Within r²SCAN shifted to the HSE06 gap + spin-orbit coupling, CsK3Cd2Pb2 (Pm) is found to have a n(589 nm) at 52° from c of 3.95, a refractive index n_b at 589 nm of 3.51 and a refractive index at 589 nm in a direction 38° from the a axis of 2.47.

Within r²SCAN shifted to the HSE06 gap, BaEuCl2F2 (P4mm) is found to have an ordinary index n_o at 589 nm (E ⊥ c) of 1.73 and a c-axis refractive index at 589 nm of 1.71.

BaCe(PO4)2 (barium cerium(IV) phosphate) (C2) was studied in r²SCAN shifted to the HSE06 gap, where its refractive index at 589 nm nearly normal to the bc plane equals 1.87, its refractive index n_b at 589 nm equals 1.97 and its n(589 nm) at 7° from c equals 2.00.

BaGeV2O8 (P-3) was studied in r²SCAN shifted to the HSE06 gap, where its ordinary index n_o at 589 nm (E ⊥ c) equals 2.00 and its c-axis refractive index at 589 nm equals 2.04.